DFT results

[r2SCAN+rVV10] monoclinic CaGeI4 (C2/m, #12): in-plane conduction-band effective mass = 0.33 m_0, conduction-band density-of-states effective mass = 0.55 m_0, effective density of states in the conduction band at room temperature = 1e+19 per cm³, gap to the next-higher conduction band = 0.56 eV, hole effective mass m_h* = 1.2 m_0, m_h* (∥ layers) = 1.0 m_0
[PET-OMat-S+D3(BJ) (machine-learned potential)] CdI2-type VBr2 (P-3m1), sheet, 1 layer (remark: not the ground state): cleavage energy = 0.3 J/m2
[r²SCAN] monoclinic Li2S4ScY (P2/m, #10): static dielectric constant κ = 21
[r²SCAN] Ca2Mg3 (P4/mmm): shear modulus of elasticity = 14.1 GPa, E = 36.3 GPa, Poisson's ratio = 0.28, ρ_calc = 1.72 g/cm3, bulk modulus B = 28.0 GPa, universal elastic anisotropy index = 4.5
[r²SCAN] Hf2Nb2C3 (C2/m): N(E_F) with SOC = 0.30 per eV per atom, cohesive energy with SOC = 7.65 eV/atom
[r2SCAN+rVV10] Si32As24Se44 glass (remark: a learned potential made the glass; this method failed its lab check; its conductivities tend to be low): thermal conductivity (Allen-Feldman, 100 K) = 0.135 W/mK, thermal conductivity (Allen-Feldman, 150 K) = 0.148 W/mK, thermal conductivity (Allen-Feldman, 200 K) = 0.156 W/mK, thermal conductivity (Allen-Feldman, 250 K) = 0.161 W/mK, thermal conductivity (Allen-Feldman, 400 K) = 0.167 W/mK, thermal conductivity (Allen-Feldman, 500 K) = 0.169 W/mK
[DD-RSH-CAM] SiN2 (Pa-3), O on N's site: (+/0) level relative to the valence band maximum = 2.09 eV, (+/0) level's depth below the conduction band minimum = 5.21 eV, (0/-) level relative to the valence band maximum = 2.78 eV, (0/-) level's depth below the conduction band minimum = 4.52 eV
[r²SCAN] spinel sodium molybdate: Fröhlich α (electrons) = 8.34, hole Fröhlich coupling constant = 8.02, average longitudinal optical (LO) phonon energy = 54 meV
[r2SCAN+U+rVV10] Cd5Mn3Cl16 (Cm): Cd 4d orbital occupancy per atom = 10, centre of gravity of the occupied Cd 4d states with respect to the top of the valence band = -7.19 eV, Mn 3d orbital occupancy per atom = 5.2, centre of gravity of the occupied Mn 3d states with respect to the top of the valence band = -2.70 eV, Cl 3p orbital occupancy per atom = 5.6, centre of gravity of the occupied Cl 3p states with respect to the top of the valence band = -2.24 eV
[r²SCAN] orthorhombic AuBa2Cu3 (Fmmm, #69): formation energy from the elements = -0.2 eV/atom
[r²SCAN] orthorhombic Co2InNd (Pmma, #51): ρ_calc = 8.09 g/cm3, formation energy with respect to competing phases = 72 meV per atom, DOS at the Fermi level = 0.58 per eV per atom
[r²SCAN] monoclinic IrO6SrY2 (P21/c, #14): hole effective mass at 20° from the normal to the bc plane = 6.5 m_0, hole effective mass along [010] = 12 m_0, hole band mass in a direction inclined at 20° to [001] = 18 m_0